According to r²SCAN+rVV10, Pm3̄m SrZrO₃(100)/F4̄3m HfPdSn(100) has a work of separation of 1.57 J/m², a shortest distance across of 2.07 Å and an interface dipole of -1.65 eV.